crystal; space group; functional; energy of fluorine adsorption with the regularized-restored SCAN (r²SCAN) functional [eV]
(100)-oriented RuIn2 surface; No. 123; r²SCAN; -0.659